Simulation summary

- GaBr₂I in P6₃/mmc: WC unit cell volume 314.5 Å³, number of atoms in the cell 8, volume per atom 39.31 Å³
- KO₄Cl in I4̄2m: HSE06 volume of the conventional unit cell 210.8 Å³, number of formula units Z 2
- rock-salt lutetium nitride: PBE volume of the unit cell (8 atoms) 107.3 Å³
- LiVMoF₆ in R3: r2SCAN+U volume of the unit cell (hexagonal axes) 339.7 Å³, number of formula units Z 3, volume per atom 12.58 Å³